Calculations on Pd7ZnP2Te2 (#139) with r2SCAN meta-GGA (remark: metallic, and in good metals electrons carry most of the heat) yield a ratio of bulk modulus to shear modulus of 2.95, a longitudinal sound velocity of 4.51 km/s, a shear sound velocity of 2.18 km/s, a v_m of 2.45 km/s, a Debye temperature of 278 K and a κ_ph,min of 0.72 W/(m K).

With r2SCAN meta-GGA, we obtain for PrAgAl2 (R-3m) an elastic constant C11 of 136 GPa, an elastic constant C12 of 52.7 GPa, an elastic constant C13 of 54.8 GPa, an elastic constant C33 of 149 GPa, an elastic constant C44 of 43.6 GPa and an elastic constant C14 of -7.2 GPa.

With r2SCAN+U+rVV10, we obtain for Ag2Mn3Br8 (#166) an ab-plane hole mass of 3.7 m0 and a c-axis hole effective mass of 2.2 m0.

Calculations on cubic strontium fluoride (#225) (on the r2SCAN structure) with DD-r2SCANH with spin-orbit coupling yield a theoretical smallest direct gap of 12.42 eV.